Calculated properties

NaMgAs(001)/GaAs(110) junction by r2SCAN+rVV10 -> work of separation 0.274 J/m^2, shortest film–substrate distance 2.85 Å, interface dipole potential -1.05 eV
Np₄Na₃O₁₂ in R3̄, rhombohedral by r2SCAN+U -> energy above the convex hull 58 meV per atom, mass per unit volume 7.11 g cm⁻³
IrY₃Ca in P2₁/m, monoclinic by DFT (r2SCAN) -> DOS at the Fermi level (SOC included) 0.85 per eV per atom, cohesive energy E_c including the spin-orbit interaction 4.57 eV atom⁻¹
Li2BeSiTe4 in I-4, at 300 K by r2SCAN+rVV10 -> lattice thermal conductivity along the a axis 5.5 W/m·K, lattice thermal conductivity κ_l in the b direction 5.5 W/m·K, κ_L,c 7.0 W/m·K
Al6Te5Se, sheet by HSE06@PBE (remark: doubtful) -> ionization potential (IP) 5.44 eV
AgO in I4₁/a, tetragonal, free holes by HSE06 + spin-orbit coupling -> maximum PF/τ at room temperature 20 ×10¹⁰ W/(m K² s), maximum PF/τ at 600 K 51 ×10¹⁰ W/(m K² s), maximum PF/τ at 900 K 73 ×10¹⁰ W/(m K² s)
C₁₅H₁₀Cl₂O in P1̄, triclinic, F(O) defect, in equilibrium with the host's decomposition products by r2SCAN+rVV10 with HSE06 band edges (remark: further charges may be stable) -> defect formation energy ΔH_D,q (q = +1, E_F = E_V) -1.11 eV, defect formation energy ΔH_D,q (q = 0, E_F = E_V) -0.05 eV, defect formation energy ΔH_D,q (q = -1, E_F = E_V) 3.56 eV
In₆Li₂Na in Immm, orthorhombic by DFT (r2SCAN) -> L* value 85, CIELAB a* -3, b* -3, C* (CIELAB color) 4